DFT (PBEsol) run on ZrO2 [P42/nmc], -1% biaxial strain in the (110) plane finished: ε(0) = 42.2 [expt.: unstrained ZrO2 (tetragonal, P42/nmc): static permittivity = 26 (ceramic, 298 K, at 100 kHz)]